Calculated properties

- PtSm2BaO5 [No. 127]: GW (G₀W₀@r2SCAN) (remark: 4f levels left out) computed band gap Eg 4.2 eV
- YAuSi3 [P2/m]: r²SCAN Y 4d orbital occupancy per atom 2.2, centroid of the occupied Y 4d PDOS (EF = 0) -3.03 eV, Au 5d orbital occupancy per atom 9.5, centroid of the occupied Au 5d PDOS (EF = 0) -6.25 eV, Si 3p orbital occupancy per atom 2.9, centroid of the occupied Si 3p PDOS (EF = 0) -4.18 eV
- KTe3O6F [No. 148]: r²SCAN valence-band Fröhlich constant 5.62, effective longitudinal optical phonon frequency 53 meV
- HfCuYS4 [No. 74]: r²SCAN mean net atomic charge of Y from Bader analysis 2.00 e, mean net atomic charge of Cu from Bader analysis 0.62 e, mean net atomic charge of Hf from Bader analysis 2.23 e, mean net atomic charge of S from Bader analysis -1.21 e
- CuYO3 [No. 57], positive charge carriers (holes): r2SCAN + SOC (remark: The undoped crystal's own electrons and holes change the coefficient by 10 μV/K or more up to 10¹⁸ per cm³ at 900 K, and the second set's often at heavier doping and lower temperature too. Those values hang on the gap, and on giving electrons and holes the same relaxation time. r2SCAN usually makes a gap too narrow) absolute Seebeck coefficient S(T = 900 K) at doping level N = 1e+18 cm⁻³ 617 uV/K, absolute Seebeck coefficient S(T = 900 K) at doping level N = 1e+19 cm⁻³ 600 uV/K, absolute Seebeck coefficient S(T = 900 K) at doping level N = 1e+20 cm⁻³ 406 uV/K, absolute Seebeck coefficient S(T = 900 K) at doping level N = 1e+21 cm⁻³ 216 uV/K
- BiCdLi [No. 62], (201) facet: r2SCAN+D4 surface energy σ 0.4 J/m²
- TlKGeO4 [No. 11]: r²SCAN electron band mass 0.43 m₀
- EuKRb2F6 [No. 14]: r²SCAN electron DOS mass mde 27 m₀, effective DOS Nc (T = 300 K) 3.6e+21 cm⁻³, energy of the next same-spin conduction band above the lowest conduction band 0.00 eV, separation between Ec↑ and Ec↓ 3.73 eV, m*_DOS,h 33 m₀, effective valence band density of states (300 K) 4.7e+21 cm⁻³